First-principles data

With r²SCAN+rVV10, we obtain for C4H5N3O2 in P21/c a conduction-band density-of-states effective mass of 4.1 m_e, a Nc at room temperature of 2.1e+20 cm^-3, an energy separation to the next conduction band of 0.00 eV, a hole effective mass of 8.0 m_e, a m*_DOS,h of 9.9 m_e and an effective valence band density of states (300 K) of 7.8e+20 cm^-3.

Calculations on BiPoCl in P3m1 with r²SCAN+rVV10 yield a conduction-band density-of-states effective mass of 0.15 m_e, a Nc at room temperature of 1.5e+18 cm^-3, an energy separation to the next conduction band of 1.17 eV, a hole effective mass of 0.61 m_e, a m*_DOS,h of 0.83 m_e and an effective valence band density of states (300 K) of 1.9e+19 cm^-3.

Calculations on RbCoCrF6 in C2/m with r²SCAN+U yield a conduction-band density-of-states effective mass of 4.8 m_e, a Nc at room temperature of 2.6e+20 cm^-3, a splitting between the lowest CB and the next like-spin CB of 0.62 eV, an energy offset to the CBM of the other spin channel of 1.21 eV, a hole effective mass of 29 m_e and a m*_DOS,h of 15 m_e.

Calculations on Nd2NCl2F in Ibam with r²SCAN yield a conduction-band density-of-states effective mass of 0.64 m_e, a Nc at room temperature of 1.3e+19 cm^-3, an energy separation to the next conduction band of 0.97 eV, a hole effective mass of 1.8 m_e, a m*_DOS,h of 5.5 m_e and an effective valence band density of states (300 K) of 3.2e+20 cm^-3.

Calculations on Sr3CaCl4F4 in P4mm with r²SCAN yield a conduction-band density-of-states effective mass of 0.61 m_e, a Nc at room temperature of 1.2e+19 cm^-3, an energy separation to the next conduction band of 0.29 eV, a hole effective mass of 4.9 m_e, a m*_DOS,h of 7.3 m_e and an effective valence band density of states (300 K) of 5e+20 cm^-3.

Calculations on BaFe3(CO3)4 in R3 with r²SCAN+U yield a conduction-band density-of-states effective mass of 8.7 m_e, a Nc at room temperature of 6.4e+20 cm^-3, a splitting between the lowest CB and the next like-spin CB of 0.02 eV, a m*_DOS,h of 24 m_e, an effective valence band density of states (300 K) of 2.9e+21 cm^-3 and an energy separation to the next valence band of the same spin of 0.01 eV.

With r²SCAN+rVV10, we obtain for Ca2PCl in C2/c a conduction-band density-of-states effective mass of 1.2 m_e, a Nc at room temperature of 3.1e+19 cm^-3, an energy separation to the next conduction band of 0.00 eV, a hole effective mass of 1.1 m_e, a m*_DOS,h of 1.1 m_e and an effective valence band density of states (300 K) of 3e+19 cm^-3.

Calculations on body-centered cubic Ag3PO4 with r²SCAN yield a conduction-band density-of-states effective mass of 0.40 m_e, a Nc at room temperature of 6.4e+18 cm^-3, an energy separation to the next conduction band of 3.47 eV, a hole effective mass of 1.7 m_e, a m*_DOS,h of 3.4 m_e and an effective valence band density of states (300 K) of 1.6e+20 cm^-3.

Calculations on SrYCuSe3 in Pnma with r²SCAN yield a conduction-band density-of-states effective mass of 0.71 m_e, a Nc at room temperature of 1.5e+19 cm^-3, an energy separation to the next conduction band of 0.23 eV, a hole effective mass of 0.89 m_e, a m*_DOS,h of 1.1 m_e and an effective valence band density of states (300 K) of 2.8e+19 cm^-3.

Calculations on CaMgB6O8(OH)6·3H2O in P2/c with r²SCAN yield a conduction-band density-of-states effective mass of 0.59 m_e, a Nc at room temperature of 1.1e+19 cm^-3, an energy separation to the next conduction band of 1.01 eV, a hole effective mass of 4.6 m_e, a m*_DOS,h of 3.9 m_e and an effective valence band density of states (300 K) of 1.9e+20 cm^-3.

With r²SCAN, we obtain for MgC2 in P42/mnm a conduction-band density-of-states effective mass of 0.51 m_e, a Nc at room temperature of 9.3e+18 cm^-3, an energy separation to the next conduction band of 2.53 eV, a hole effective mass of 1.5 m_e, a m*_DOS,h of 3.7 m_e and an effective valence band density of states (300 K) of 1.8e+20 cm^-3.

With r²SCAN+rVV10, we obtain for BaAuP in P213 a conduction-band density-of-states effective mass of 2.0 m_e, a Nc at room temperature of 6.9e+19 cm^-3, an energy separation to the next conduction band of 0.00 eV, a hole effective mass of 0.90 m_e, a m*_DOS,h of 4.9 m_e and an effective valence band density of states (300 K) of 2.7e+20 cm^-3.

Calculations on AgSiF6 in P-1 with r²SCAN yield a conduction-band density-of-states effective mass of 15 m_e, a Nc at room temperature of 1.5e+21 cm^-3, an energy offset to the CBM of the other spin channel of 4.85 eV, a hole effective mass of 6.0 m_e, a m*_DOS,h of 3.5 m_e and an effective valence band density of states (300 K) of 1.7e+20 cm^-3.

Calculations on Ba3CoNb2O9 in P-3m1 with r²SCAN+U yield a conduction-band density-of-states effective mass of 0.84 m_e, a Nc at room temperature of 1.9e+19 cm^-3, a splitting between the lowest CB and the next like-spin CB of 0.41 eV, a hole effective mass of 6.9 m_e, a m*_DOS,h of 8.4 m_e and an effective valence band density of states (300 K) of 6.1e+20 cm^-3.

Calculations on AgCuS in Fddd with r²SCAN yield a conduction-band density-of-states effective mass of 0.26 m_e, a Nc at room temperature of 3.4e+18 cm^-3, an energy separation to the next conduction band of 0.40 eV, a hole effective mass of 0.92 m_e, a m*_DOS,h of 1.4 m_e and an effective valence band density of states (300 K) of 4.4e+19 cm^-3.

With r²SCAN, we obtain for Sr3H5At in Cmcm a conduction-band density-of-states effective mass of 0.93 m_e, a Nc at room temperature of 2.2e+19 cm^-3, an energy separation to the next conduction band of 0.57 eV, a hole effective mass of 0.98 m_e, a m*_DOS,h of 1.2 m_e and an effective valence band density of states (300 K) of 3.3e+19 cm^-3.

With r²SCAN+rVV10, we obtain for TaTl3Po4 in I-43m a conduction-band density-of-states effective mass of 2.3 m_e, a Nc at room temperature of 8.7e+19 cm^-3, an energy separation to the next conduction band of 0.15 eV, a hole effective mass of 0.60 m_e, a m*_DOS,h of 1.3 m_e and an effective valence band density of states (300 K) of 3.9e+19 cm^-3.

With r²SCAN+rVV10, we obtain for C12H18ClNO2 in P21 a conduction-band density-of-states effective mass of 2.8 m_e, a Nc at room temperature of 1.2e+20 cm^-3, an energy separation to the next conduction band of 0.35 eV, a hole effective mass of 3.3 m_e, a m*_DOS,h of 8.5 m_e and an effective valence band density of states (300 K) of 6.2e+20 cm^-3.

With r²SCAN+rVV10, we obtain for CsCeTeSe in P-3m1 a conduction-band density-of-states effective mass of 13 m_e, a Nc at room temperature of 1.1e+21 cm^-3, a splitting between the lowest CB and the next like-spin CB of 0.00 eV, a m*_DOS,h of 16 m_e, an effective valence band density of states (300 K) of 1.6e+21 cm^-3 and an energy separation to the next valence band of the same spin of 0.17 eV.

With r²SCAN, we obtain for HgCrSeO6 in C2 a conduction-band density-of-states effective mass of 4.7 m_e, a Nc at room temperature of 2.5e+20 cm^-3, a splitting between the lowest CB and the next like-spin CB of 0.09 eV, a hole effective mass of 6.9 m_e, a m*_DOS,h of 5.2 m_e and an effective valence band density of states (300 K) of 3e+20 cm^-3.

With r²SCAN, we obtain for Rb2LiAg3F12 in R-3 a conduction-band density-of-states effective mass of 23 m_e, a Nc at room temperature of 2.8e+21 cm^-3, an energy separation to the next conduction band of 0.00 eV, a hole effective mass of 5.2 m_e, a m*_DOS,h of 6.5 m_e and an effective valence band density of states (300 K) of 4.1e+20 cm^-3.

With r²SCAN+rVV10, we obtain for C16H10Se4 in P21/c a conduction-band density-of-states effective mass of 2.4 m_e, a Nc at room temperature of 9.1e+19 cm^-3, an energy separation to the next conduction band of 0.08 eV, a hole effective mass of 7.3 m_e, a m*_DOS,h of 10 m_e and an effective valence band density of states (300 K) of 8.2e+20 cm^-3.

With r²SCAN, we obtain for Na2TiO3 in C2/c a conduction-band density-of-states effective mass of 4.3 m_e, a Nc at room temperature of 2.3e+20 cm^-3, an energy separation to the next conduction band of 0.33 eV, a hole effective mass of 2.7 m_e, a m*_DOS,h of 2.9 m_e and an effective valence band density of states (300 K) of 1.3e+20 cm^-3.

Calculations on Rb3NaU3S8 in R-3m with r²SCAN+rVV10 yield a conduction-band density-of-states effective mass of 6.3 m_e, a Nc at room temperature of 4e+20 cm^-3, a splitting between the lowest CB and the next like-spin CB of 0.02 eV, an energy offset to the CBM of the other spin channel of 0.93 eV, a hole effective mass of 9.7 m_e and a m*_DOS,h of 8.6 m_e.